PBE run on Sc4ZrAlSi4 (space group Amm2) finished: cell volume V (40 atoms) = 746.0 Å³, volume per atom = 18.65 Å³
r2SCAN+rVV10 run on monoclinic Cr3Se4 (space group C2/m) finished: cell volume V (Z = 2) = 275.7 Å³
HSE06 run on Ti2Ru7 (space group Fmmm) finished: cell volume V = 516.0 Å³, number of formula units Z = 4
r2SCAN run on MgAuCuSn (space group F-43m) finished: cell volume V = 284.1 Å³, number of formula units Z = 4
r2SCAN run on LaYCo (space group Immm) finished: cell volume V = 312.7 Å³, number of atoms in the cell = 12
r2SCAN+rVV10 run on alpha-MnTe (space group P63/mmc) finished: cell volume V = 96.12 Å³, number of formula units Z = 2
r2SCAN+rVV10 run on PuHIBr (space group R3m) finished: cell volume V (hexagonal axes) = 307.0 Å³, number of atoms in the cell = 12
r2SCAN+rVV10 run on CuGaTeS (space group I212121) finished: cell volume V = 358.7 Å³, number of formula units Z = 4, volume per atom = 22.42 Å³